Computed values

With r²SCAN, we obtain for Tl2AcMnO6 (P1) an enthalpy of formation of -1.7 eV/atom.

Calculations on BaSeO3 (P2_1/m) with r²SCAN yield a linear strain along a (%) per 1% increase in volume of 0.25, a relative change in lattice constant b (%) for a volume expansion of 1% of 0.29 and a percent change in lattice parameter c per 1% change in volume of 0.54.

Calculations on Co2(TeO3)F2 (Pnma) with r2SCAN+U yield a main component Vzz of the EFG tensor at Co of 9.44 ×10²¹ V/m², an electric field gradient asymmetry η at the cobalt nucleus of 0.46, a size of the Co NMR quadrupolar coupling CQ of 95.9 MHz, a frequency of the uppermost Co NQR line of 20.1 MHz, a main component Vzz of the EFG tensor at Te of -47.9 ×10²¹ V/m² and an electric field gradient asymmetry η at the tellurium nucleus of 0.03.

With r2SCAN+rVV10, we obtain for C20H30Cl2O2P2Pt (P-1) a ΔE_hull of 99 meV/atom, a cohesion energy of 4.56 eV/atom, a crystal density of 1.94 g/cm³ and a DFT+SOC formation energy of -0.247 eV/atom.

With r2SCAN+U, we obtain for fluorite-type MnF2 a conduction-band effective mass of 0.49 m0.

Calculations on Rb2Ce2MnSe6 (C2/m) with r2SCAN+rVV10 yield a ΔE_hull of 86 meV/atom, a cohesion energy of 4.31 eV/atom and a crystal density of 4.62 g/cm³.

With r²SCAN, we obtain for La2TaIr3 (R-3m) a plasma energy of 4.84 eV, an rms electron group velocity at EF of 5.78 ×10⁵ m/s, an electrical resistivity times electron MFP of 12.6 ×10⁻¹⁶ Ω m², a minimum unscreened plasma frequency of 4.65 eV, a largest principal plasma frequency of 5.19 eV and a product of bulk resistivity and mean free path (ρ0λ) along the optimal axis of 11.3 ×10⁻¹⁶ Ω m².

With r²SCAN, we obtain for Nb2Si (Pnma) a G of 112 GPa and an elastic modulus of 283 GPa.

Calculations on La2NiB10 (Pbam) with r²SCAN yield a real part of the relative permittivity at 633 nm of 2.4 and an imaginary part of the relative permittivity at 633 nm of 13.

With r²SCAN, we obtain for CaCo2P2 (I4/mmm) a 3d orbital population per Co atom (occupied states) of 8.0, a centroid of the occupied Co 3d PDOS (EF = 0) of -2.25 eV, a 3p orbital population per P atom (occupied states) of 3.9 and a centroid of the occupied P 3p PDOS (EF = 0) of -4.84 eV.

Calculations on TaO2 (100) deposited on FeP2 (001) with r2SCAN+rVV10 yield a closest atomic contact across the interface of 1.74 angstrom and an interface dipole potential step ΔV of -0.30 eV.

Calculations on KBa2RhH8 (P-3m1) with r²SCAN yield a 1s orbital population per H atom (occupied states) of 1.4 and a centroid of the occupied H 1s PDOS (E_VBM = 0) of -2.77 eV.

With r²SCAN, we obtain for the (Be_Si–P_Si) defect complex in 4H-SiC (P6_3mc) a (0/1-) level relative to the valence band maximum of 0.41 eV.

Calculations on (NO2)7Pd(NO)(PF6)8 (Pm) with HSE06+D3 yield a calculated band gap with SOC of 3.05 eV, a crystal density of 2.68 g/cm³ and a ΔE vs. competing phases of 29 meV/atom.

Calculations on the Li_i defect in non-crystalline N57.14Si42.86 (avg. over sites) with r²SCAN (remark: the same calculation in HSE06 failed its lab check in oxides; a learned potential made the glass) yield a (1+/0) level relative to the valence band maximum of 2.20 eV.

With r²SCAN, we obtain for Sr2Au4ZnSn3 (P-4m2) a 5p orbital population per Sn atom (occupied states) of 3.4 and a centroid of the occupied Sn 5p PDOS (EF = 0) of -2.96 eV.